* Zr3Pd4Cd (Im-3m): DFT (r2SCAN) magnetic moment 0.00 μB per formula unit
* smirnite (Bi2O5Te): HSEsol magnetic moment 0.00 μB per formula unit
* MnFe7 (Im-3m): hybrid DFT (HSE06) magnetic moment 23.86 μB per formula unit
* Zn4Ni3Sc12 (R3): DFT (PBE) magnetic moment 0.00 μB per formula unit
* PtNi2Fe (I4/mmm): r²SCAN+rVV10 magnetic moment 5.05 μB per formula unit
* MoCs2OI5 (I4mm): DFT (LDA) (remark: not the ground state) magnetic moment 1.00 μB per formula unit
* Hf3P2S3 (P21/m): r²SCAN+rVV10 magnetic moment 0.00 μB per formula unit
* InScZnSe4 (I4/mcm): r²SCAN+rVV10 magnetic moment 0.00 μB per formula unit